Calculated properties

1. Cd4SnGeO8 [C2/m]: HSE12 cell volume V 369.6 Å³, number of atoms in the cell 28, volume per atom 13.20 Å³
2. hcp titanium: PET-OMat-S (machine-learned potential) cell volume V 34.65 Å³, number of atoms in the cell 2